Task: estimate the DFT (r2SCAN) result for B2O8Sr4 (space group P-1, triclinic).
Answer: average Bader volume per Sr atom 17.2 Å^3, average Bader volume per B atom 1.7 Å^3 and average Bader volume per O atom 16.5 Å^3

Q: What does DFT (r2SCAN) give for Cu4MgZr (space group F-43m, cubic)?
A: The shear modulus is 61 GPa and the Young's modulus is 159 GPa.

Task: estimate the r2SCAN+U and HSE06 result for MnHf(AsO4)2 (space group I-4m2).
Answer: wavenumber ν̃ of the most intense IR line 783 cm-1, band strength A of the most intense IR absorption 3225 km/mol, total integrated IR intensity 8651 km/mol and highest polar longitudinal optical phonon frequency 941 cm-1

Task: estimate the r2SCAN+U result for SrNpVO6 (space group P312).
Answer: m(Np) 1.20 μ_B, m(V) 0.75 μ_B and m(O) -0.07 μ_B

Task: estimate the r2SCAN+rVV10 result for Sb2Se5Si (space group P-1, triclinic).
Answer: calculated minimum direct band gap 1.42 eV

Q: What does r2SCAN+rVV10 give for Si-P-Sr-O glass (cation ratio Si:P:Sr = 69:21:10) (remark: a learned potential made the glass; the cells have voids)?
A: The ρ is 2.54 g cm⁻³.

Task: estimate the PET-MAD-S 1.6 (machine-learned potential) result for BeSb4Si2Zn (space group I-4, tetragonal).
Answer: lowest zone-centre optic mode frequency (negative when imaginary) 72.82 cm-1

Q: What does PET-MAD-S 1.6 (machine-learned potential) give for AlGaTa4 (space group I422, tetragonal)?
A: The lowest zone-centre optic mode frequency (negative when imaginary) is 81.52 cm-1.

Q: What does r2SCAN and r2SCAN+rVV10 give for AsBa2MgP (space group Cmc21, orthorhombic)?
A: The optical permittivity ε_opt is 7.78, the ε_0 − ε_∞ is 7.85, the refractive index is 2.79, the Δn is 0.100, the reflectance R (hν < E_g) is 0.223 and the electronic polarizability α_e is 25.8 Å³ per formula unit.

Q: What does DFT (r2SCAN) give for Ba2Ge3Si (space group Fmmm, orthorhombic) (remark: elastically unstable)?
A: The mass density is 5.15 g cm⁻³.

Q: What does DFT (r2SCAN) give for MgNSbTh (space group P63mc, hexagonal) (remark: another defect is cheaper)?
A: The lowest E_f (antisite pair) is 3.30 eV.

Q: What does r2SCAN+rVV10 give for AgNb2Te4 (space group Pm, monoclinic)?
A: The elastic constant C44 is 19.4 GPa, the elastic constant C55 is 13.8 GPa, the elastic constant C66 is 40.8 GPa, the elastic constant C15 is -1.3 GPa, the elastic constant C25 is -4.9 GPa and the elastic constant C35 is -6.6 GPa.

Q: What does DFT (r2SCAN) give for the (130) facet of CeS4Sc2 (space group Cmcm, orthorhombic)?
A: The surface energy per unit area is 0.64 J m⁻².

Q: What does DFT (r2SCAN) give for BiNb4O16Sb3 (space group P1, triclinic)?
A: The average nearest-neighbor distance around Sb (CN = 6) is 2.411 Å.

Task: estimate the PBEsol+D3 result for AlBaGaSe6Si (space group P1, triclinic) (remark: doubtful: it includes the strain energy of another functional's geometry).
Answer: alloy formation enthalpy from the P1 parent compounds BaGa2SiSe6 and BaAl2SiSe6 1.532 meV per atom

Q: What does r2SCAN + spin-orbit coupling give for electrons in RbH2PO4·H2O (space group P21/c)?
A: The Seebeck coefficient (1e+18 cm⁻³ doping, 300 K) is -405 μV/K, the Seebeck coefficient (1e+19 cm⁻³ doping, 300 K) is -214 μV/K and the Seebeck coefficient (1e+20 cm⁻³ doping, 300 K) is -69 μV/K.